Simulation summary

Formula; Space group; Method; Result; measured
1:2 ordered perovskite barium magnesium tantalate; -; r²SCAN; "ω_max 820 cm-1; highest LO phonon frequency at Γ 813 cm-1; mean phonon frequency 311 cm-1; Debye temp. (from avg. phonon frequency) 596 K; widest phononic band gap 48 cm-1; vibrational energy at 0 K 57.8 meV/atom"; -
Y2O3 (yttrium oxide); R-3c, #167; r²SCAN; "ω_max 624 cm-1; highest LO phonon frequency at Γ 624 cm-1; mean phonon frequency 311 cm-1; Debye temp. (from avg. phonon frequency) 596 K; widest phononic band gap 0 cm-1; vibrational energy at 0 K 57.8 meV/atom"; Y2O3 (Ia-3): Debye temperature = 451 K
BaGeIrO6; P312, #149; r²SCAN; "ω_max 730 cm-1; mean phonon frequency 365 cm-1; Debye temp. (from avg. phonon frequency) 701 K; widest phononic band gap 76 cm-1; vibrational energy at 0 K 68.0 meV/atom; specific isochoric heat capacity cv at T = 298 K 0.338 J g⁻¹ K⁻¹"; -
AuF5Mg; P-1, #2; r²SCAN; "ω_max 673 cm-1; highest LO phonon frequency at Γ 673 cm-1; mean phonon frequency 294 cm-1; Debye temp. (from avg. phonon frequency) 565 K; widest phononic band gap 21 cm-1; vibrational energy at 0 K 54.7 meV/atom"; -
K6O7Si2; P21/c, #14; r²SCAN; "ω_max 998 cm-1; highest LO phonon frequency at Γ 998 cm-1; mean phonon frequency 329 cm-1; Debye temp. (from avg. phonon frequency) 630 K; widest phononic band gap 191 cm-1; vibrational energy at 0 K 61.1 meV/atom"; -
C7H6N2S; P21/m, #11; r2SCAN+rVV10; "ω_max 3337 cm-1; highest LO phonon frequency at Γ 3337 cm-1; mean phonon frequency 1116 cm-1; Debye temp. (from avg. phonon frequency) 2140 K; widest phononic band gap 1517 cm-1; vibrational energy at 0 K 207.5 meV/atom"; -
delafossite CeKS2; -; r2SCAN+rVV10; "ω_max 290 cm-1; highest LO phonon frequency at Γ 290 cm-1; mean phonon frequency 160 cm-1; Debye temp. (from avg. phonon frequency) 308 K; widest phononic band gap 0 cm-1; vibrational energy at 0 K 29.8 meV/atom"; -
TiP2 (titanium diphosphide); Pnma, #62; r²SCAN; "ω_max 425 cm-1; mean phonon frequency 280 cm-1; Debye temp. (from avg. phonon frequency) 537 K; widest phononic band gap 0 cm-1; vibrational energy at 0 K 52.1 meV/atom; specific isochoric heat capacity cv at T = 298 K 0.583 J g⁻¹ K⁻¹"; -
LiLa2OsO6; P21/c; r²SCAN; "ω_max 709 cm-1; mean phonon frequency 320 cm-1; Debye temp. (from avg. phonon frequency) 614 K; widest phononic band gap 26 cm-1; vibrational energy at 0 K 59.5 meV/atom; specific isochoric heat capacity cv at T = 298 K 0.349 J g⁻¹ K⁻¹"; -
InMnS4Zn; Imma, #74; r²SCAN; "ω_max 361 cm-1; mean phonon frequency 197 cm-1; Debye temp. (from avg. phonon frequency) 378 K; widest phononic band gap 0 cm-1; vibrational energy at 0 K 36.6 meV/atom; specific isochoric heat capacity cv at T = 298 K 0.441 J g⁻¹ K⁻¹"; -
Cl18K2MnNb6; R-3, #148; r2SCAN+U; "ω_max 369 cm-1; mean phonon frequency 188 cm-1; Debye temp. (from avg. phonon frequency) 360 K; widest phononic band gap 22 cm-1; vibrational energy at 0 K 34.9 meV/atom; specific isochoric heat capacity cv at T = 298 K 0.468 J g⁻¹ K⁻¹"; -
MgTi2O5 (magnesium dititanate); Cmcm, #63; r²SCAN; "ω_max 1063 cm-1; highest LO phonon frequency at Γ 1063 cm-1; mean phonon frequency 401 cm-1; Debye temp. (from avg. phonon frequency) 770 K; widest phononic band gap 122 cm-1; vibrational energy at 0 K 74.6 meV/atom"; -
Rb2MnTe2; Ibam; r2SCAN+rVV10; "ω_max 201 cm-1; highest LO phonon frequency at Γ 201 cm-1; mean phonon frequency 92 cm-1; Debye temp. (from avg. phonon frequency) 177 K; widest phononic band gap 29 cm-1; vibrational energy at 0 K 17.2 meV/atom"; -
Hf3N2O3; Cmcm, #63; r²SCAN; "ω_max 805 cm-1; highest LO phonon frequency at Γ 780 cm-1; mean phonon frequency 367 cm-1; Debye temp. (from avg. phonon frequency) 704 K; widest phononic band gap 13 cm-1; vibrational energy at 0 K 68.3 meV/atom"; -
heazlewoodite (nickel subsulfide); -; r²SCAN; "ω_max 373 cm-1; mean phonon frequency 240 cm-1; Debye temp. (from avg. phonon frequency) 460 K; widest phononic band gap 30 cm-1; vibrational energy at 0 K 44.6 meV/atom; specific isochoric heat capacity cv at T = 298 K 0.460 J g⁻¹ K⁻¹"; -
InN4TaZn2; Pmn21, #31; r²SCAN; "ω_max 823 cm-1; mean phonon frequency 354 cm-1; Debye temp. (from avg. phonon frequency) 679 K; widest phononic band gap 146 cm-1; vibrational energy at 0 K 65.9 meV/atom; specific isochoric heat capacity cv at T = 298 K 0.315 J g⁻¹ K⁻¹"; -
Cu6GeMoS8; P63mc, #186; r²SCAN; "ω_max 443 cm-1; mean phonon frequency 216 cm-1; Debye temp. (from avg. phonon frequency) 415 K; widest phononic band gap 51 cm-1; vibrational energy at 0 K 40.2 meV/atom; specific isochoric heat capacity cv at T = 298 K 0.444 J g⁻¹ K⁻¹"; -